First-principles data

1. Li7TaAs4 [C2/c]: r2SCAN volume of the conventional unit cell (Z = 4) 890.2 Å³, volume per atom 18.55 Å³